Crystal  Symmetry  Case  Functional  Remark  Result  experiment
Ga5Al3As8  Cm  at 8 GPa  r2SCAN  -  V/N 20.9 A^3/atom  -
β-K2SO4-type Tl2SeO4  -  -  PBE+D3  D3 may have made this false  ΔH_f -0.91 eV per atom  formation enthalpy = -635.8 kJ/mol (298.15 K, solubility measurements)
Cs2BaCd2Se4  C2/m  +3.6% uniaxial strain along [100], other dimensions held  PET-OMAD-S (machine-learned potential)  -  energy relative to the unstrained structure 5.431 meV per atom; uniaxial stress (+ tensile, − compressive) 1.347 GPa  -
CsTbSiS4  P212121  -  r2SCAN+rVV10 and r2SCAN  -  elastic modulus c44 12.0 GPa; elastic modulus c55 7.4 GPa; elastic modulus c66 16.9 GPa  -
rhombohedral Li8ThSe6  No. 148  -  r2SCAN  -  thorium electric field gradient (V_zz) -2.00 ×10²¹ V/m²; EFG asymmetry parameter η at the Th site 0.00; Th quadrupolar coupling magnitude 150 MHz; highest-frequency Th NQR line 45.0 MHz; selenium electric field gradient (V_zz) -2.62 ×10²¹ V/m²; EFG asymmetry parameter η at the Se site 0.38  -
(101)-oriented tetragonal Li2CaGeO4 surface  No. 121  terminated by a half layer of Ca, with O beneath, from the bulk band edges  r2SCAN  -  surface ionization potential 5.18 eV  -
MgMoRu2  P4/mmm  -  r2SCAN  -  reflectivity at 450 nm 57 %; reflectivity at 550 nm 59 %; reflectivity at 633 nm 59 %; reflectivity at 650 nm 59 %  -
quadruple perovskite SrCu3Ti4O12  -  -  r2SCAN  -  largest phonon frequency in the Brillouin zone 746 1/cm; mean phonon frequency 351 1/cm; Θ_D from the first moment of the phonon DOS 674 K; maximum phonon gap 101 1/cm; phonon zero-point energy E_ZP 65.3 meV per atom; gravimetric heat capacity at constant volume (298 K) 0.585 J g⁻¹ K⁻¹  -
TbHo3S6  P21/m  Tb vacancy, in the growth that favours it most  r2SCAN with HSE06 band edges  further charges may be stable  E_f(q = +1, E_F = E_VBM) 1.71 eV; E_f(q = 0, E_F = E_VBM) 2.94 eV; E_f(q = -1, E_F = E_VBM) 3.05 eV; E_f(q = -3, E_F = E_VBM) 4.95 eV  -
monoclinic AgInTeSe  No. 9  at 300 K  r2SCAN+rVV10  -  lattice thermal conductivity along the a axis within a single 100 nm grain 0.67 W/m-K; κ_L along b in a single 100 nm grain 0.63 W/m-K; lattice thermal conductivity along the c axis within a single 100 nm grain 0.74 W/m-K  -
tetragonal BaNb4O6  No. 123  -  linear response in r2SCAN  -  r2SCAN e-ph coupling parameter λ (incl. SOC correction, if any) 0.26  -
triclinic Cu4VO4  No. 2  -  r2SCAN+U  -  V/N 10.8 A^3/atom  -
monoclinic Mg2CdTe3  No. 9  -  r2SCAN+rVV10  -  theoretical density 4.46 g/cc; decomposition energy (negative if stable) 2 meV per atom; cohesive energy E_c 2.94 eV per atom  -
cubic Ga4AsP3  No. 215  conduction electrons  PBEsol on HSE06 bands  -  drift mobility μ_d at T = 300 K 490 cm2/V·s; weighted mobility μ_w at 300 K 89 cm2/V·s; diffusion coefficient D at 300 K 13 cm²/s; τ_m(300 K) 100 fs; acoustic phonon contribution to resistivity (to the nearest 5%) 10; conductivity effective mass at 300 K 0.37 m_e  -
Ca2CuFeO3Se  P4/nmm  (001) surface, ending in half a plane of Cu over Se, from the bulk band edges  r2SCAN  -  conduction band minimum below the vacuum level 4.36 eV  -
monoclinic NbNi2TeSe2  No. 11  -  r2SCAN+rVV10  -  ΔH_f -0.56 eV per atom  -
single-layer SnS supported on ZrSiSe  -  -  r2SCAN+rVV10 with HSE06 band edges  this method failed a lab check: a barrier's change between two contacts, against spectra  electron barrier height 1.72 eV; hole barrier height 0.413 eV  -
orthorhombic Sr2CaPt  No. 63  -  r2SCAN+rVV10  -  elastic modulus c11 53.4 GPa; elastic modulus c12 15.6 GPa; elastic modulus c13 19.2 GPa; elastic modulus c22 37.1 GPa; elastic modulus c23 9.4 GPa; elastic modulus c33 43.6 GPa  -
Y3Zn2Ge4  C2/m  -  r2SCAN  -  shear modulus of elasticity 45.1 GPa; modulus of elasticity in tension 114 GPa; lateral contraction ratio ν 0.27; theoretical density 6.27 g/cc; bulk modulus B 81.1 GPa; A^U 0.52  -
junction between Hg0.6875Mg0.3125Se0.9375Te0.0625 and Hg0.5625Mg0.4375S0.6875Te0.3125, strained to ZnTe (001)  -  -  HSE06 + SOC  -  electron barrier from Hg0.6875Mg0.3125Se0.9375Te0.0625 into Hg0.5625Mg0.4375S0.6875Te0.3125 0.436 eV; hole barrier from Hg0.6875Mg0.3125Se0.9375Te0.0625 into Hg0.5625Mg0.4375S0.6875Te0.3125 0.060 eV; theoretical energy gap of Hg0.6875Mg0.3125Se0.9375Te0.0625 0.635 eV; theoretical energy gap of Hg0.5625Mg0.4375S0.6875Te0.3125 1.132 eV  -
rhombohedral Na4LiCe3O8  No. 166  -  r2SCAN+U  -  lithium electric field gradient (V_zz) 0.06 ×10²¹ V/m²; EFG asymmetry parameter η at the Li site 0.00; Li quadrupolar coupling magnitude 0.057 MHz; highest-frequency Li NQR line 0.028 MHz  -
rhombohedral Zr3Fe7B2  No. 166  -  r2SCAN  -  elastic modulus c11 267 GPa; elastic modulus c12 76.2 GPa; elastic modulus c13 111 GPa; elastic modulus c33 276 GPa; elastic modulus c44 84.3 GPa; elastic modulus c14 6.3 GPa  -
orthorhombic Cs2SbH  No. 62  -  r2SCAN+rVV10  -  hull distance 4 meV per atom; cohesive energy E_c 2.13 eV per atom; theoretical density 3.45 g/cc; SOC-corrected formation energy -0.462 eV per atom  -
CoNi  Pnma  -  r2SCAN  -  ΔH_f -0.02 eV per atom  -
a-Ta38Ti37Ni25  -  -  r2SCAN  a learned potential made the glass; this method failed its lab check  κ_e + κ_L at 100 K 1.89 W/m-K; κ_e + κ_L at 150 K 2.69 W/m-K; κ_e + κ_L at 200 K 3.46 W/m-K; κ_e + κ_L at 250 K 4.22 W/m-K; κ_e + κ_L at 400 K 6.54 W/m-K; κ_e + κ_L at 500 K 8.12 W/m-K  -
orthorhombic Y2S3  No. 62  -  r2SCAN+D3(BJ)-ATM  -  ΔH_f -2.51 eV per atom  Y2S3 (P21/m): formation enthalpy = -1180 kJ/mol (298 K)
film of tetragonal ZnSnP2(110) on tetragonal CuGaSe2(110)  -  -  r2SCAN+rVV10 with HSE06 band edges  -  hole barrier from ZnSnP2 into CuGaSe2 -0.00864 eV; electron barrier from CuGaSe2 into ZnSnP2 0.345 eV  -
tetragonal Zr8N5  No. 115  -  r2SCAN  -  electron–phonon mass-enhancement parameter λ 0.40; partial λ of the lowest three phonon branches relative to λ_tot 19 %; superconducting critical temperature T_c 0.42 K; anisotropic T_c 0.40 K; McMillan T_c 0.52 K; Tc (Allen-Dynes) 0.53 K  -
trigonal InGa2N2As  No. 156  -  r2SCAN  -  unit cell dimension a 3.567 Å; lattice parameter c 8.847 Å; theoretical density 6.083 g/cc; average nearest-neighbor distance 2.041 Å; minimum distance from N to its nearest neighbors 1.928 Å; largest N–ligand distance in the first coordination shell 2.179 Å  -
(100)-oriented orthorhombic Nb4Cr2Si5 surface  No. 72  no spin  PBEsol  -  work function φ 4.09 eV  -
I-42d AgGaSe2(110) on P-3m1 SnSe2(0001)  -  -  r2SCAN+rVV10 with HSE06 band edges  -  hole barrier from AgGaSe2 into SnSe2 0.42 eV; electron barrier from SnSe2 into AgGaSe2 0.54 eV  -
monoclinic Li9Al4  No. 12  -  r2SCAN  -  shear modulus of elasticity 28.0 GPa; modulus of elasticity in tension 64.6 GPa; lateral contraction ratio ν 0.15; theoretical density 1.30 g/cc; bulk modulus B 30.5 GPa; A^U 2.4  -